Calculated properties

cubic Ho3InN [Pm-3m]
functional: DFT-r2SCAN
formation energy relative to the convex hull: 0.0 meV atom⁻¹
density of states at the Fermi level: 0.36 per eV per atom
unenhanced Sommerfeld coefficient γ: 4.25 mJ/(mol K²)
crystallographic density D_x: 9.60 g/cm3

monoclinic Ru5Ge [P2/m]
functional: PBEsol+DMFT
electronic specific heat coefficient: 18.336 mJ/(mol K²)

orthorhombic Sc4FeCu3 [Pmmm]
functional: PBEsol+DMFT
electronic specific heat coefficient: 14.960 mJ/(mol K²)

rhombohedral BaIn2P2 [R-3m]
functional: PET-OMAD-S (machine-learned potential)
lowest zone-center optical phonon frequency (negative if imaginary): 56.07 cm^-1
orientation-averaged linear thermal expansion coefficient α_L(300 K): 11.20 ppm/K
linear thermal expansivity normal to the c-axis at 300 K: 10.06 ppm/K
c-axis coefficient of thermal expansion (CTE) at 300 K: 13.47 ppm/K
thermodynamic Grüneisen parameter γ_th at 300 K: 1.177
isobaric heat capacity at 300 K: 118.95 J/(mol K)

cubic W3Pt2N [P4132]
functional: DFT-r2SCAN
formation energy relative to the convex hull: 50 meV atom⁻¹
E_coh: 6.96 eV atom⁻¹
density of states at the Fermi level: 0.22 per eV per atom
unenhanced Sommerfeld coefficient γ: 3.18 mJ/(mol K²)
crystallographic density D_x: 19.64 g/cm3
heat of formation with spin-orbit effects included: -0.258 eV atom⁻¹

tetragonal Ti2Pd9Bi [P4/mmm]
functional: DFT-r2SCAN
formation energy relative to the convex hull: 13 meV atom⁻¹
E_coh: 4.55 eV atom⁻¹
density of states at the Fermi level: 0.42 per eV per atom
unenhanced Sommerfeld coefficient γ: 11.9 mJ/(mol K²)
crystallographic density D_x: 11.2 g/cm3
heat of formation with spin-orbit effects included: -0.494 eV atom⁻¹

tetragonal ordered Hg0.5Cd0.5Se [P-4m2]
functional: r2SCAN+rVV10
constant-volume heat capacity (Cv, 50 K): 24.6 J/(mol K)
constant-volume heat capacity (Cv, 100 K): 38.8 J/(mol K)
constant-volume heat capacity (Cv, 200 K): 46.6 J/(mol K)
constant-volume heat capacity (Cv, 298 K): 48.4 J/(mol K)
constant-volume heat capacity (Cv, 600 K): 49.4 J/(mol K)
constant-volume heat capacity (Cv, 1000 K): 49.8 J/(mol K)

orthorhombic ordered Ba1.5Sr0.5Sn [Ibam]
functional: DFT-r2SCAN
entropy of lattice vibrations at 50 K: 38.7 J/(mol K)
entropy of lattice vibrations at 100 K: 80.4 J/(mol K)
entropy of lattice vibrations at 200 K: 129.3 J/(mol K)
entropy of lattice vibrations at 298 K: 158.4 J/(mol K)
entropy of lattice vibrations at 600 K: 210.6 J/(mol K)
entropy of lattice vibrations at 1000 K: 248.7 J/(mol K)

orthorhombic AsTe5 [Cmmm]
functional: r2SCAN+rVV10
formation energy relative to the convex hull: 84 meV atom⁻¹
E_coh: 2.52 eV atom⁻¹
density of states at the Fermi level: 0.49 per eV per atom
unenhanced Sommerfeld coefficient γ: 6.96 mJ/(mol K²)
crystallographic density D_x: 6.55 g/cm3
heat of formation with spin-orbit effects included: 0.079 eV atom⁻¹

trigonal RuSF [P3m1]
functional: PBEsol+DMFT
electronic specific heat coefficient: 10.785 mJ/(mol K²)

monoclinic Pt3Ga4 [C2/m]
functional: DFT-r2SCAN
formation energy relative to the convex hull: 97 meV atom⁻¹
E_coh: 4.63 eV atom⁻¹
density of states at the Fermi level: 0.35 per eV per atom
unenhanced Sommerfeld coefficient γ: 5.74 mJ/(mol K²)
crystallographic density D_x: 11.4 g/cm3
heat of formation with spin-orbit effects included: -0.551 eV atom⁻¹

rhombohedral Ti13Ir8Al9 [R3m]
functional: DFT-r2SCAN
formation energy relative to the convex hull: 0.0 meV atom⁻¹
E_coh: 5.93 eV atom⁻¹
density of states at the Fermi level: 0.05 per eV per atom
unenhanced Sommerfeld coefficient γ: 3.6 mJ/(mol K²)
crystallographic density D_x: 8.58 g/cm3
heat of formation with spin-orbit effects included: -0.919 eV atom⁻¹

monoclinic BaB2S4 [P21/c]
functional: DFT-r2SCAN
entropy of lattice vibrations at 50 K: 18.2 J/(mol K)
entropy of lattice vibrations at 100 K: 50.4 J/(mol K)
entropy of lattice vibrations at 200 K: 110.6 J/(mol K)
entropy of lattice vibrations at 298 K: 159.6 J/(mol K)
entropy of lattice vibrations at 600 K: 265.3 J/(mol K)
entropy of lattice vibrations at 1000 K: 350.0 J/(mol K)

MnSeS [C2/m]
functional: r2SCAN+rVV10
formation energy relative to the convex hull: 10 meV atom⁻¹
E_coh: 3.81 eV atom⁻¹
density of states at the Fermi level: 0.12 per eV per atom
unenhanced Sommerfeld coefficient γ: 0.84 mJ/(mol K²)
crystallographic density D_x: 4.54 g/cm3

monoclinic Mg3Zn4Al2 [C2/m]
functional: DFT-r2SCAN
formation energy relative to the convex hull: 69 meV atom⁻¹
E_coh: 2.07 eV atom⁻¹
density of states at the Fermi level: 0.33 per eV per atom
unenhanced Sommerfeld coefficient γ: 6.93 mJ/(mol K²)
crystallographic density D_x: 4.14 g/cm3

orthorhombic TiCuGe [Pnma]
functional: DFT-r2SCAN
formation energy relative to the convex hull: 22 meV atom⁻¹
E_coh: 4.61 eV atom⁻¹
density of states at the Fermi level: 0.59 per eV per atom
unenhanced Sommerfeld coefficient γ: 4.20 mJ/(mol K²)
crystallographic density D_x: 7.09 g/cm3